CCl₂Nb₂ MXene (space group P3̄m1) | r²SCAN+rVV10 | unit cell volume (Z = 1) 83.65 Å³ | volume per atom 16.73 Å³
Br₂S₂Zr (space group C2/m) | rVV10 | unit cell volume (20 atoms) 532.5 Å³
In4P3Bi (space group Amm2) | SOGGA | unit cell volume (16 atoms) 446.1 Å³
molybdenum gallium carbide Mo₃GaC₂ (space group P6₃/mmc) | PET-OMat-S (machine-learned potential) | unit cell volume (Z = 2) 149.4 Å³ | volume per atom 12.45 Å³
calcium molybdenum tungsten oxide Ca₆MoWO₁₂ (space group R3̄) | PBEsol | unit cell volume (hexagonal axes) 823.2 Å³ | number of formula units Z 3
ordered Ba₂.₅Sr₁.₅CaZn (space group Imm2) | PBEsol | unit cell volume 1066 Å³ | number of atoms in the cell 24 | volume per atom 44.42 Å³
copper(I) dicyanamide (space group Cmcm) | optB88-vdW | unit cell volume (Z = 4) 306.5 Å³ | volume per atom 12.77 Å³
Ti2HfCN2 (space group Immm) | PBE | unit cell volume 127.3 Å³ | number of atoms in the cell 12 | volume per atom 10.61 Å³
Ti3C2Ge (space group P63/mmc) | PBEsol | unit cell volume 144.0 Å³ | number of atoms in the cell 12 | volume per atom 12.00 Å³
lithium cobalt tantalum oxide LiCoTaO₄ (space group P4₃22) | PBE+U | unit cell volume (28 atoms) 320.6 Å³
TlCuSe (space group P4/nmm) | r²SCAN+rVV10 | unit cell volume 133.9 Å³ | number of formula units Z 2
tetragonal SrC2 (space group I4/mmm) | revTPSS | unit cell volume (Z = 2) 114.3 Å³
hcp copper (space group P6₃/mmc) | PET-OMAD-S (machine-learned potential) | unit cell volume 22.67 Å³ | number of atoms in the cell 2 | volume per atom 11.33 Å³
CoCuNiPtRu₄ (space group I4mm) | SevenNet-l3i5 (machine-learned potential) | unit cell volume 423.5 Å³ | number of formula units Z 4
palladium nickel silicide Pd₃Ni₅Si₈ (space group Pm) | PBE | unit cell volume (Z = 1) 213.5 Å³
tin silicide SnSi₇ (space group R3) | GFN1-xTB (tight binding) | unit cell volume (hexagonal axes) 492.9 Å³ | number of formula units Z 3 | volume per atom 20.54 Å³
zirconium dioxide (space group Pnma) | r2SCAN | unit cell volume 141.9 Å³ | number of atoms in the cell 12
L10 MnPd (space group P4/mmm) | r²SCAN+rVV10 | unit cell volume (2 atoms) 29.08 Å³ | volume per atom 14.54 Å³
potassium sodium cadmium arsenide KNaCd₂As₂ (space group P4mm) | r2SCAN | unit cell volume 155.3 Å³ | number of formula units Z 1
lithium silver fluoride LiAg₄F₅ (space group I4/m) | SevenNet-l3i5 (machine-learned potential) | unit cell volume (20 atoms) 272.7 Å³
Zn3ZrS5 (space group P63/mmc) | r²SCAN+rVV10 | unit cell volume 381.8 Å³ | number of formula units Z 2
As₁₆Be₈MoSi₃Sn₄ (space group I4̄) | HSEsol | unit cell volume 1294 Å³ | number of atoms in the cell 64
ordered In₀.₅Al₀.₅N (space group Cm) | PET-OMat-S (machine-learned potential) | unit cell volume 316.3 Å³ | number of atoms in the cell 24
Ag₂SSe₂Si (space group Cmc2₁) | PET-OMAD-S (machine-learned potential) | unit cell volume (Z = 4) 539.4 Å³